First-principles data

r²SCAN+rVV10 with HSE06 band edges run on trigonal CaMg2As2 (0001) on a c-BN (100) substrate finished: valence band offset ΔEv (positive if lower in BN) = 0.882 eV, conduction band offset ΔEc (positive if lower in BN) = -3.07 eV
r²SCAN+rVV10 with HSE06 band edges run on trigonal CaMg2As2 (0001) on a tetragonal SnO2 (101) substrate finished: valence band offset ΔEv (positive if lower in SnO2) = 3.12 eV, conduction band offset ΔEc (positive if lower in SnO2) = 2.11 eV
r²SCAN+rVV10 with HSE06 band edges run on cubic BAs (110) on a trigonal HfSe2 (0001) substrate finished: valence band offset ΔEv (positive if lower in HfSe2) = 0.56 eV, conduction band offset ΔEc (positive if lower in HfSe2) = 1.31 eV
r²SCAN+rVV10 with HSE06 band edges run on R-3m Bi2Se3(0001) on F-43m CdSe(111)A finished: valence band offset ΔEv (positive if lower in CdSe) = 0.80 eV
r²SCAN+rVV10 with HSE06 band edges run on P4/nmm LaOF(101) on P-3m1 La2O2Se(0001) finished: valence band offset ΔEv (positive if lower in La2O2Se) = -1.66 eV, conduction band offset ΔEc (positive if lower in La2O2Se) = 1.47 eV
r²SCAN+rVV10 with HSE06 band edges run on P-31m PbSb2O6(10-12) on Cmcm NaAlF4(010) finished: valence band offset ΔEv (positive if lower in NaAlF4) = 3.53 eV, conduction band offset ΔEc (positive if lower in NaAlF4) = -2.55 eV
r²SCAN+rVV10 with HSE06 band edges run on Fm-3m MgO(100) on I-43m Ca4Al6O13(100), fit 2 finished: valence band offset ΔEv (positive if lower in Ca4Al6O13) = 1.07 eV, conduction band offset ΔEc (positive if lower in Ca4Al6O13) = 2.17 eV
r²SCAN+rVV10 with HSE06 band edges run on orthorhombic Pb3O4 (100) on an α-Ge3N4 (10-10) substrate finished: valence band offset ΔEv (positive if lower in Ge3N4) = -0.42 eV, conduction band offset ΔEc (positive if lower in Ge3N4) = -2.51 eV